NaN3 (space group R-3m) was studied in QSGW, where its computed lowest direct bandgap equals 8.665 eV.
F6 Hf1 Hg1 (space group #225) was studied in TPSS, where its computed lowest direct bandgap equals 4.619 eV.
Li1 Mg1 P1 (space group #166) was studied in r2SCANh, where its computed lowest direct bandgap equals 2.951 eV.
Within DFT-HSE06, La3 O6 Y1 (space group #156) is found to have a computed lowest direct bandgap of 5.470 eV.
Pb3 Te5 Zn2 (space group #119) was studied in DFT-r2SCAN, where its computed lowest direct bandgap equals 0.846 eV.
Within MN12-SX, strontium hexafluoroplumbate (space group #148) is found to have a computed lowest direct bandgap of 5.499 eV.
Within DFT-HSE06, As1 Mg1 P1 Sn1 (space group #24) (on the lattice of CdSnPAs) is found to have a computed lowest direct bandgap of 1.556 eV.
Within AM05, Ba2ScO3Cl (space group P4/nmm) is found to have a computed lowest direct bandgap of 3.784 eV.
Al1 K1 Te2 (space group #140) was studied in B3PW91, where its computed lowest direct bandgap equals 2.999 eV.
Within DFT-HSE06, zincblende zinc selenide (space group #216) (+1% uniaxial strain along [110]) is found to have a computed lowest direct bandgap of 2.391 eV. When unstrained ZnSe (F-43m) is measured, the band gap is 2.6 eV (0 K).
Within PBE0, aluminum selenide (space group #33) (at 3 GPa) is found to have a computed lowest direct bandgap of 2.539 eV. Measurements on Al2Se3 (wurtzite, P63mc) at ambient pressure find a band gap of 3.1 eV (298 K).
Within HSEsol, pyrochlore lanthanum stannate (+3% uniaxial strain along [110]) is found to have a computed lowest direct bandgap of 4.150 eV. Experiment gives unstrained La2Sn2O7 (pyrochlore, Fd-3m) a band gap of 4.3 eV.